Computed values

Crystal & Symmetry & Case & Functional & Result \\
\hline
Au2NbVS4 & P-6m2 & (10-10) surface, ending in Nb over Au2S4 and, on the other side, ending in V over Au2S4 & r2SCAN & mean surface energy 0.93 J/m²; mean tensile surface stress averaged over directions -0.1 N/m \\
cubic CdS (100)/SnSe (010) [Cmcm] & - & - & r2SCAN+rVV10 & work of separation 0.47 J/m²; shortest distance across 2.84 Å; interface dipole 0.48 eV \\